amorphous As28Te65Se7; r²SCAN+rVV10 (remark: a learned potential made the glass; this method failed its lab check; its conductivities tend to be low); Allen-Feldman thermal conductivity at 300 K 0.130 W/(m K); thermal diffusivity at 300 K 0.109 mm²/s
amorphous Si46H27C14N13 at 2.032 g/cm³; r²SCAN+rVV10 (remark: a learned potential made the glass; this method failed its lab check; its conductivities tend to be low); Allen-Feldman thermal conductivity at 300 K 0.577 W/(m K); thermal diffusivity at 300 K 0.342 mm²/s